First-principles data

We ran r2SCAN+U+rVV10 on Cl$_9$Cs$_3$LiV$_2$ (No. 12) and found that its energy above the convex hull is 44 meV atom⁻¹ and its ρ$_{calc}$ is 3.62 g/cm3. When CoNbTe$_2$ (No. 156) is calculated with r2SCAN+rVV10 shifted to the HSE06 gap, the theoretical energy difference ΔE (absorption onset minus band gap) is 0.41 eV, the direct-transition absorption onset at α = 10 × 10⁴ cm⁻¹ is 1.28 eV, the absorption coefficient at 589 nm from direct transitions is 21 per μm and the limiting efficiency of a 0.5-micrometre-thick solar cell based on the direct absorption spectrum is 18.9 %. We ran DFT (r2SCAN) on Ga$_3$Ge$_2$NiY$_6$ (No. 11) and found that its ρ$_{calc}$ is 5.69 g/cm3, its energy above the convex hull of competing phases is 41 meV atom⁻¹, its cohesive energy is 4.59 eV/atom and its density of states at the Fermi energy is 0.56 per eV per atom. When GeO$_6$Se$_2$ (No. 14) is calculated with DFT (r2SCAN), the main component V$_{zz}$ of the EFG tensor at Ge is 1.11 ×10²¹ V/m², the EFG asymmetry parameter η at the Ge site is 0.03, the Ge quadrupolar coupling constant C$_Q$ (absolute value) is 5.27 MHz, the maximum germanium nuclear quadrupole resonance (NQR) frequency is 0.879 MHz, the main component V$_{zz}$ of the EFG tensor at Se is -34.6 ×10²¹ V/m² and the EFG asymmetry parameter η at the Se site is 0.09. We ran DFT (r2SCAN) on amorphous Sn54Ge23In23 oxide (remark: a learned potential made the glass) and found that its dielectric constant κ (static) is 12.925. We ran r2SCAN+U on CsNpO$_6$Pu (No. 12) and found that its plutonium site moment is 2.77 μB. When NbPV (No. 62) is calculated with DFT (r2SCAN), the a-axis resistivity at room temperature is 30 μΩ·cm, the resistivity ρ$_b$ at room temperature is 43 μΩ·cm and the c-axis resistivity at room temperature is 43 μΩ·cm. When CaO$_6$RhSr$_2$ (No. 14) (at T = 600 K) is calculated with DFT (r2SCAN), the lattice thermal conductivity is 1.4 W m-1 K-1, the isotopically pure κ$_{ph}$ is 1.4 W m-1 K-1, the phonon thermal conductivity κ$_{ph}$ in grains of size 100 nm is 1.3 W m-1 K-1, the phonon thermal diffusivity D$_{ph}$ is 0.50 mm²/s, the volumetric specific heat at constant volume is 2.86 MJ/(m³ K) and the heat-capacity-weighted mean anharmonic linewidth relative to frequency (%) is 7.5. We ran rVV10 on a two-dimensional structure of Br$_6$ReTl$_2$ (No. 12) (1 monolayer) (remark: not the ground state) and found that its energy of cleavage is 0.28 J/m2. We ran DFT (r2SCAN) on GdAgS2 (P41212) and found that its average Bader volume of Ag is 21.5 Å3, its average Bader volume of Gd is 16.7 Å3 and its average Bader volume of S is 27.5 Å3. When the (110) face of AgIn$_8$ (No. 139) (13.9 Å thick) is calculated with hybrid DFT (HSE06), the theoretical E$_{gap}$ is 0.00 eV. We ran DFT (r2SCAN) on Ba$_2$Ga$_3$Ge (No. 69) and found that its number of 5p electrons per barium atom in filled states is 6.0, its occupied Ba 5p band centre relative to E$_F$ is -13.72 eV, its number of 4s electrons per gallium atom in filled states is 1.2, its occupied Ga 4s band centre relative to E$_F$ is -6.49 eV, its number of 4p electrons per gallium atom in filled states is 2.6 and its occupied Ga 4p band centre relative to E$_F$ is -2.37 eV.